According to r²SCAN+rVV10, zincblende BiIn has a colour CIELAB (L*) of 68, a colour CIELAB (a*) of 3, a colour CIELAB (b*) of 1 and a colour CIELAB (C*) of 3.
At the r2SCAN level, CrB-type ScSi [Cmcm] shows a zero point swelling of 0.59 % of volume, a volume at 300 K of 18.28 Å³/atom, a density at 300 K of 3.32 g/cm³, a static bulk modulus of 106 GPa, a bulk modulus at 0 K of 104 GPa and a bulk modulus at 300 K of 102 GPa. Experiment gives ScSi (Cmcm) a density of 3.363 g/cm³ (X-ray).
At the r²SCAN+rVV10 level, Ge2As5Se3 glass (remark: a learned potential made the glass; this method failed its lab check; its conductivities tend to be low) shows a Allen-Feldman thermal conductivity (100 K) of 0.150 W/(m K), a Allen-Feldman thermal conductivity (150 K) of 0.161 W/(m K), a Allen-Feldman thermal conductivity (200 K) of 0.166 W/(m K), a Allen-Feldman thermal conductivity (250 K) of 0.168 W/(m K), a Allen-Feldman thermal conductivity (400 K) of 0.171 W/(m K) and a Allen-Feldman thermal conductivity (500 K) of 0.172 W/(m K).
According to PET-MAD-S 1.6 (machine-learned potential), CaGeTe2 [R-3m] has a lowest optical phonon at the zone centre (negative if imaginary) of 64.67 cm⁻¹.